When hexagonal close-packed Ru is calculated with PBEsol+DMFT, the maximum dynamically screened moment of a d shell in the paramagnetic state is 0.065 Bohr magnetons, the largest instantaneous d-shell magnetic moment is 1.585 Bohr magnetons and the quasiparticle mass enhancement is 1.186.
We ran PBEsol+DMFT on the (1 0 0) HfNbAu surface in P4/nmm (t_film = 5.1 Å) and found that its maximum dynamically screened moment of a d shell in the paramagnetic state is 0.171 Bohr magnetons, its largest instantaneous d-shell magnetic moment is 1.801 Bohr magnetons and its quasiparticle mass enhancement is 1.062.
We ran PBEsol+DMFT on In3VO7 in R3m and found that its maximum dynamically screened moment of a d shell in the paramagnetic state is 0.000 Bohr magnetons and its largest instantaneous d-shell magnetic moment is 1.473 Bohr magnetons.
When Cs3VO2S2 in Imm2 is calculated with PBEsol+DMFT, the maximum dynamically screened moment of a d shell in the paramagnetic state is 0.044 Bohr magnetons and the largest instantaneous d-shell magnetic moment is 1.574 Bohr magnetons.
We ran PBEsol+DMFT on Ba3MnSb2O6 in P-3m1 (pressurized to 9 GPa) and found that its maximum dynamically screened moment of a d shell in the paramagnetic state is 4.682 Bohr magnetons and its largest instantaneous d-shell magnetic moment is 4.717 Bohr magnetons.
When PtNi in Pmmn (+2% uniaxial strain along [001]) is calculated with PBEsol+DMFT, the maximum dynamically screened moment of a d shell in the paramagnetic state is 0.352 Bohr magnetons, the largest instantaneous d-shell magnetic moment is 1.060 Bohr magnetons and the quasiparticle mass enhancement is 1.742.
We ran PBEsol+DMFT on MnFePt2Ni4 in P-4m2 (2/2 superlattice) and found that its maximum dynamically screened moment of a d shell in the paramagnetic state is 3.633 Bohr magnetons and its largest instantaneous d-shell magnetic moment is 3.785 Bohr magnetons.
When ScIrCo2 in P4/mmm is calculated with PBEsol+DMFT, the maximum dynamically screened moment of a d shell in the paramagnetic state is 0.563 Bohr magnetons, the largest instantaneous d-shell magnetic moment is 1.539 Bohr magnetons and the quasiparticle mass enhancement is 1.707.
We ran PBEsol+DMFT on AuNiSb2 in P-3m1 and found that its maximum dynamically screened moment of a d shell in the paramagnetic state is 0.034 Bohr magnetons, its largest instantaneous d-shell magnetic moment is 0.955 Bohr magnetons and its quasiparticle mass enhancement is 1.101.
When PbMn2O6 in P-31m is calculated with PBEsol+DMFT (remark: not the ground state), the maximum dynamically screened moment of a d shell in the paramagnetic state is 2.887 Bohr magnetons and the largest instantaneous d-shell magnetic moment is 3.099 Bohr magnetons.
We ran PBEsol+DMFT on Sc2Ni2Ge in Immm and found that its maximum dynamically screened moment of a d shell in the paramagnetic state is 0.041 Bohr magnetons, its largest instantaneous d-shell magnetic moment is 0.991 Bohr magnetons and its quasiparticle mass enhancement is 1.084.
When Fe2Ge in I4/mmm is calculated with PBEsol+DMFT, the maximum dynamically screened moment of a d shell in the paramagnetic state is 1.722 Bohr magnetons, the largest instantaneous d-shell magnetic moment is 2.284 Bohr magnetons and the quasiparticle mass enhancement is 4.301.
We ran PBEsol+DMFT on aluminum-site iron (next to 6 Al and 8 Ru) in Ru2Al3 in I4/mmm (substituted fraction x = 1/15) and found that its maximum dynamically screened moment of a d shell in the paramagnetic state is 2.533 Bohr magnetons and its largest instantaneous d-shell magnetic moment is 2.781 Bohr magnetons.
We ran PBEsol+DMFT on HfNbMo2 in Fm-3m and found that its maximum dynamically screened moment of a d shell in the paramagnetic state is 0.160 Bohr magnetons, its largest instantaneous d-shell magnetic moment is 1.772 Bohr magnetons and its quasiparticle mass enhancement is 1.109.
We ran PBEsol+DMFT on Mn2AuS4 in Fd-3m and found that its maximum dynamically screened moment of a d shell in the paramagnetic state is 2.645 Bohr magnetons and its largest instantaneous d-shell magnetic moment is 2.987 Bohr magnetons.
We ran PBEsol+DMFT on VSTe in R-3m and found that its maximum dynamically screened moment of a d shell in the paramagnetic state is 1.036 Bohr magnetons, its largest instantaneous d-shell magnetic moment is 2.082 Bohr magnetons and its quasiparticle mass enhancement is 2.050.
When CsCrP2S7 in C2 is calculated with PBEsol+DMFT, the maximum dynamically screened moment of a d shell in the paramagnetic state is 3.112 Bohr magnetons and the largest instantaneous d-shell magnetic moment is 3.311 Bohr magnetons.